{"compound": "FeCo2F6", "space_group": "P4_2/mnm, tetragonal", "method": "r2SCAN+U", "vibrational contribution to the entropy at 50 K [J/(mol K)]": 12.6, "vibrational contribution to the entropy at 100 K [J/(mol K)]": 54.0, "vibrational contribution to the entropy at 200 K [J/(mol K)]": 144.0, "vibrational contribution to the entropy at 298 K [J/(mol K)]": 215.1, "vibrational contribution to the entropy at 600 K [J/(mol K)]": 359.1, "vibrational contribution to the entropy at 1000 K [J/(mol K)]": 470.7}
{"compound": "Pd9MnZr2", "space_group": "P4/mmm, tetragonal", "method": "r²SCAN", "formation energy relative to the convex hull [meV per atom]": 0.0, "atomisation energy per atom [eV per atom]": 5.00, "N(EF) [per eV per atom]": 0.27, "unenhanced Sommerfeld coefficient γ [mJ/(mol K²)]": 7.7, "density [g/cc]": 10.57}
{"compound": "Y2CaTe2Se2", "space_group": "P2/m, monoclinic", "method": "r2SCAN+rVV10", "vibrational contribution to the entropy at 50 K [J/(mol K)]": 36.4, "vibrational contribution to the entropy at 100 K [J/(mol K)]": 106.4, "vibrational contribution to the entropy at 200 K [J/(mol K)]": 209.3, "vibrational contribution to the entropy at 298 K [J/(mol K)]": 275.1, "vibrational contribution to the entropy at 600 K [J/(mol K)]": 394.8, "vibrational contribution to the entropy at 1000 K [J/(mol K)]": 483.0}
{"compound": "Ga2Ni4Sr", "space_group": "I4/mcm, tetragonal", "method": "r²SCAN", "formation energy relative to the convex hull [meV per atom]": 46, "atomisation energy per atom [eV per atom]": 4.03, "N(EF) [per eV per atom]": 0.84, "unenhanced Sommerfeld coefficient γ [mJ/(mol K²)]": 13.86, "density [g/cc]": 7.34}
{"compound": "Rh2MgY2", "space_group": "C2/c, monoclinic", "method": "r²SCAN", "formation energy relative to the convex hull [meV per atom]": 33, "atomisation energy per atom [eV per atom]": 4.88, "N(EF) [per eV per atom]": 0.51, "unenhanced Sommerfeld coefficient γ [mJ/(mol K²)]": 5.95, "density [g/cc]": 6.44}
{"compound": "Zr2O", "space_group": "P312", "method": "r²SCAN", "formation energy relative to the convex hull [meV per atom]": 28, "atomisation energy per atom [eV per atom]": 6.70, "N(EF) [per eV per atom]": 0.39, "unenhanced Sommerfeld coefficient γ [mJ/(mol K²)]": 2.76, "density [g/cc]": 6.86}
{"compound": "Sc4MnPt5", "space_group": "P4/mmm", "method": "r²SCAN", "formation energy relative to the convex hull [meV per atom]": 26, "atomisation energy per atom [eV per atom]": 5.96, "N(EF) [per eV per atom]": 0.46, "unenhanced Sommerfeld coefficient γ [mJ/(mol K²)]": 10.9, "density [g/cc]": 11.69, "SOC-corrected formation energy [eV per atom]": -1.157}
{"compound": "ScHfFeCo", "space_group": "F-43m", "method": "r²SCAN", "formation energy relative to the convex hull [meV per atom]": 101, "atomisation energy per atom [eV per atom]": 5.13, "N(EF) [per eV per atom]": 0.29, "unenhanced Sommerfeld coefficient γ [mJ/(mol K²)]": 2.76, "density [g/cc]": 9.12, "SOC-corrected formation energy [eV per atom]": -0.195}
{"compound": "A15 trivanadium silicide (V3Si)", "space_group": "Pm-3n, cubic", "lab value": "Sommerfeld coefficient 55.6 mJ/(mol K²) (A15)", "method": "PBEsol+DMFT", "Sommerfeld constant [mJ/(mol K²)]": 24.536}
{"compound": "ordered Mg0.5Cd0.5SnP2", "space_group": "I-4, tetragonal", "method": "r2SCAN+rVV10", "constant-volume heat capacity at 50 K [J/(mol K)]": 26.4, "constant-volume heat capacity at 100 K [J/(mol K)]": 50.4, "constant-volume heat capacity at 200 K [J/(mol K)]": 78.8, "constant-volume heat capacity at 298 K [J/(mol K)]": 89.2, "constant-volume heat capacity at 600 K [J/(mol K)]": 96.8, "constant-volume heat capacity at 1000 K [J/(mol K)]": 98.8}
{"compound": "RuAmBa2O6", "space_group": "Fm-3m, cubic", "method": "r²SCAN", "formation energy relative to the convex hull [meV per atom]": 0.0, "atomisation energy per atom [eV per atom]": 5.55, "N(EF) [per eV per atom]": 0.19, "unenhanced Sommerfeld coefficient γ [mJ/(mol K²)]": 4.6, "density [g/cc]": 7.98, "SOC-corrected formation energy [eV per atom]": -2.616}
{"compound": "KCO2N3", "space_group": "P2_1/c, monoclinic", "method": "r²SCAN", "vibrational contribution to the entropy at 50 K [J/(mol K)]": 21.7, "vibrational contribution to the entropy at 100 K [J/(mol K)]": 60.2, "vibrational contribution to the entropy at 200 K [J/(mol K)]": 116.9, "vibrational contribution to the entropy at 298 K [J/(mol K)]": 157.5, "vibrational contribution to the entropy at 600 K [J/(mol K)]": 246.4, "vibrational contribution to the entropy at 1000 K [J/(mol K)]": 324.1}
{"compound": "AgCo8Nb3", "space_group": "P3m1, trigonal", "system": "under 12 GPa", "method": "PBEsol+DMFT", "Sommerfeld constant [mJ/(mol K²)]": 59.63}
{"compound": "Fe4YLa3O12", "space_group": "Pm, monoclinic", "method": "r2SCAN+U", "constant-volume heat capacity at 50 K [J/(mol K)]": 60, "constant-volume heat capacity at 100 K [J/(mol K)]": 172, "constant-volume heat capacity at 200 K [J/(mol K)]": 330, "constant-volume heat capacity at 298 K [J/(mol K)]": 404, "constant-volume heat capacity at 600 K [J/(mol K)]": 472, "constant-volume heat capacity at 1000 K [J/(mol K)]": 488}
{"compound": "GaMg2SbN4", "space_group": "Pc, monoclinic", "method": "r2SCAN, harmonic, at constant volume", "constant-volume heat capacity at 298 K (r2SCAN, harmonic approximation) [J/(mol K)]": 142.4}
{"compound": "Pd2ScCa", "space_group": "P4/mmm, tetragonal", "method": "r²SCAN", "formation energy relative to the convex hull [meV per atom]": 0.0, "atomisation energy per atom [eV per atom]": 4.39, "N(EF) [per eV per atom]": 0.53, "unenhanced Sommerfeld coefficient γ [mJ/(mol K²)]": 4.96, "density [g/cc]": 6.27}
{"compound": "Ir2FeHf3", "space_group": "P4/mmm, tetragonal", "system": "at the lattice parameters of Hf3FeCo2", "method": "PBEsol+DMFT", "Sommerfeld constant [mJ/(mol K²)]": 17.796}
{"compound": "Au6Ag5Sb", "space_group": "Immm, orthorhombic", "method": "r²SCAN", "formation energy relative to the convex hull [meV per atom]": 47, "atomisation energy per atom [eV per atom]": 3.15, "N(EF) [per eV per atom]": 0.26, "unenhanced Sommerfeld coefficient γ [mJ/(mol K²)]": 7.2, "density [g/cc]": 14.14, "SOC-corrected formation energy [eV per atom]": -0.021}
{"compound": "ScVO4", "space_group": "P2/c", "method": "r²SCAN", "vibrational contribution to the entropy at 50 K [J/(mol K)]": 3.6, "vibrational contribution to the entropy at 100 K [J/(mol K)]": 19.2, "vibrational contribution to the entropy at 200 K [J/(mol K)]": 60.6, "vibrational contribution to the entropy at 298 K [J/(mol K)]": 99.6, "vibrational contribution to the entropy at 600 K [J/(mol K)]": 186.6, "vibrational contribution to the entropy at 1000 K [J/(mol K)]": 258.6}
{"compound": "Tc2CrO8", "space_group": "C2/m, monoclinic", "method": "r2SCAN+rVV10", "formation energy relative to the convex hull [meV per atom]": 40, "atomisation energy per atom [eV per atom]": 5.28, "N(EF) [per eV per atom]": 0.22, "unenhanced Sommerfeld coefficient γ [mJ/(mol K²)]": 5.8, "density [g/cc]": 4.24}
{"compound": "Sc8As3NS3", "space_group": "R-3m, rhombohedral", "method": "r²SCAN", "formation energy relative to the convex hull [meV per atom]": 104, "atomisation energy per atom [eV per atom]": 5.33, "N(EF) [per eV per atom]": 0.56, "unenhanced Sommerfeld coefficient γ [mJ/(mol K²)]": 20.0, "density [g/cc]": 3.99}
{"compound": "Ga3CuV4", "space_group": "P-4m2, tetragonal", "system": "double counting: fixed, bands: pbesol, kelvin: 600", "method": "PBEsol+DMFT at 600 K with a fixed double counting", "magnetic-ion character at the poorer band edge in DMFT, set to 0 if gapless or if a wide band determines the gap [%]": 0.00, "electronic heat capacity coefficient by DMFT [mJ/(mol K²)]": 29.6}
{"compound": "Cr2Ta4C3As3", "space_group": "C2/c, monoclinic", "method": "r²SCAN", "formation energy relative to the convex hull [meV per atom]": 116, "atomisation energy per atom [eV per atom]": 6.33, "N(EF) [per eV per atom]": 0.33, "unenhanced Sommerfeld coefficient γ [mJ/(mol K²)]": 9.2, "density [g/cc]": 11.11, "SOC-corrected formation energy [eV per atom]": -0.469}
{"compound": "Zn2CoFeHf8", "space_group": "I4/mmm, tetragonal", "method": "PBEsol+DMFT", "Sommerfeld constant [mJ/(mol K²)]": 31.33}
{"compound": "TiGaOF5", "space_group": "P1, triclinic", "method": "r2SCAN, quasi-harmonic to first order, at constant pressure, with the electrons' part, if any", "CP (r²SCAN, T = 300 K) [J/(mol K)]": 161.6}
{"compound": "pyrite-type magnesium peroxide (MgO2)", "method": "GGA-PBEsol", "isotropically averaged linear thermal expansion coefficient (TEC) at 300 K [10⁻⁶/K]": 8.610, "macroscopic Grüneisen parameter at 300 K": 1.133, "Cp (300 K) [J/(mol K)]": 54.42, "entropy S at T = 298.15 K [J/(mol K)]": 42.72}
{"compound": "ordered ZrIn0.8Ga0.2", "space_group": "P4/mmm, tetragonal", "method": "r²SCAN", "formation energy relative to the convex hull [meV per atom]": 27, "atomisation energy per atom [eV per atom]": 4.55, "N(EF) [per eV per atom]": 0.55, "unenhanced Sommerfeld coefficient γ [mJ/(mol K²)]": 2.58, "density [g/cc]": 7.68}
{"compound": "IrUGe2", "space_group": "Immm, orthorhombic", "method": "r²SCAN", "formation energy relative to the convex hull [meV per atom]": 0.0, "atomisation energy per atom [eV per atom]": 5.73, "N(EF) [per eV per atom]": 0.60, "unenhanced Sommerfeld coefficient γ [mJ/(mol K²)]": 5.68, "density [g/cc]": 12.4, "SOC-corrected formation energy [eV per atom]": -0.640}
{"compound": "Al9Mg2Sr3", "space_group": "Immm, orthorhombic", "method": "r²SCAN", "formation energy relative to the convex hull [meV per atom]": 36, "atomisation energy per atom [eV per atom]": 3.14, "N(EF) [per eV per atom]": 0.37, "unenhanced Sommerfeld coefficient γ [mJ/(mol K²)]": 12.0, "density [g/cc]": 2.88}
{"compound": "Pd9La2Sr", "space_group": "R-3m, rhombohedral", "method": "PBEsol+DMFT", "Sommerfeld constant [mJ/(mol K²)]": 10.74}
{"compound": "Fe3TiSn2P6O24", "space_group": "R3, rhombohedral", "method": "r2SCAN+U", "vibrational contribution to the entropy at 50 K [J/(mol K)]": 65, "vibrational contribution to the entropy at 100 K [J/(mol K)]": 191, "vibrational contribution to the entropy at 200 K [J/(mol K)]": 443, "vibrational contribution to the entropy at 298 K [J/(mol K)]": 659, "vibrational contribution to the entropy at 600 K [J/(mol K)]": 1145, "vibrational contribution to the entropy at 1000 K [J/(mol K)]": 1566}
{"compound": "Ag4Au8In", "space_group": "Pmm2", "method": "r²SCAN", "formation energy relative to the convex hull [meV per atom]": 66, "atomisation energy per atom [eV per atom]": 3.21, "N(EF) [per eV per atom]": 0.27, "unenhanced Sommerfeld coefficient γ [mJ/(mol K²)]": 8.3, "density [g/cc]": 14.56, "SOC-corrected formation energy [eV per atom]": -0.032}